[r2SCAN+rVV10] glassy (Li2O)0.3(GeO2)0.7 (remark: a learned potential made the glass): vibrational entropy at 300 K = 2.16 k_B per atom, zero-point energy = 76.7 meV/atom
[r2SCAN+U] Al1 O9 Sr3 V2 in P-3m1, trigonal: energy above hull = 56 meV/atom, states at Fermi level = 0.20 per eV per atom, unenhanced Sommerfeld coefficient = 7.0 mJ/(mol K²), density = 5.36 g/cm³
[DFT-r2SCAN] As1 Pd1 Y1 in P6_3/mmc, hexagonal: energy above hull = 21 meV/atom, cohesive energy = 4.98 eV/atom, states at Fermi level = 0.26 per eV per atom, unenhanced Sommerfeld coefficient = 1.83 mJ/(mol K²), density = 7.46 g/cm³
[DFT-r2SCAN] Ni2 Y1 Zn5 in Immm, orthorhombic: energy above hull = 85 meV/atom, cohesive energy = 2.88 eV/atom, states at Fermi level = 0.44 per eV per atom, unenhanced Sommerfeld coefficient = 8.40 mJ/(mol K²), density = 7.18 g/cm³
[DFT-r2SCAN] Ca2HoTaO6 in P21/c: isochoric heat capacity (50 K) = 34 J/(mol K), isochoric heat capacity (100 K) = 90 J/(mol K), isochoric heat capacity (200 K) = 164 J/(mol K), isochoric heat capacity (298 K) = 200 J/(mol K), isochoric heat capacity (600 K) = 234 J/(mol K), isochoric heat capacity (1000 K) = 244 J/(mol K)
[a learned potential, harmonic, on a structure that the potential relaxed and DFT didn't] ZrI2 in P63/mmc: ratio of the lowest phonon gap's upper edge to its lower (1 if there is no gap) by a learned potential = 1.33, zero-point energy by a learned potential = 25.1 meV per atom, vibrational entropy at 298 K by a learned potential = 116.1 J/(mol K)
[PBEsol+DMFT] Mo1 S2 Se2 Ta1 in R3m, rhombohedral: electronic heat capacity coefficient γ = 6.558 mJ/(mol K²)
[DFT-r2SCAN] Zr4Ga3Al in Pmm2: energy above hull = 13 meV/atom, cohesive energy = 5.02 eV/atom, states at Fermi level = 0.57 per eV per atom, unenhanced Sommerfeld coefficient = 10.72 mJ/(mol K²), density = 6.42 g/cm³
[PBEsol+DMFT] Ti1 V1 W1 in P4/nmm, tetragonal: electronic heat capacity coefficient γ = 12.387 mJ/(mol K²)
[PBEsol+DMFT] Ge2 In2 Ti1 V3 in P3m1, trigonal: electronic heat capacity coefficient γ = 23.872 mJ/(mol K²)
[DFT-r2SCAN] Al3 Cu3 Sc1 Zr2 in Amm2, orthorhombic: energy above hull = 0.0 meV/atom, cohesive energy = 4.69 eV/atom, states at Fermi level = 0.52 per eV per atom, unenhanced Sommerfeld coefficient = 11.07 mJ/(mol K²), density = 5.58 g/cm³
[r2SCAN+DMFT at 600 K with a fixed double counting] VAl in Cmmm: magnetic ions' share of the states at the poorer edge of the gap by DMFT, taken as 0 if there is no gap or a wide band sets it = 0.00 %, electronic heat capacity coefficient by DMFT = 3.74 mJ/(mol K²)